DFT results

With PBEsol, we obtain for FrNaH2 [P4/nmm] a unit-cell volume (8 atoms) of 179.8 Å³.
Calculations on Mg4IrPtAl2 [P-6m2] with r2SCAN yield a unit-cell volume of 140.6 Å³ and a number of formula units Z of 1.
Calculations on Hg₄S₃Te [Pmn2₁] with r2SCAN+rVV10 yield a unit-cell volume (16 atoms) of 442.7 Å³.
With PBEsol, we obtain for Al₂AuTi [P4/mmm] a unit-cell volume of 62.15 Å³, a number of atoms in the cell of 4 and a volume per atom of 15.54 Å³.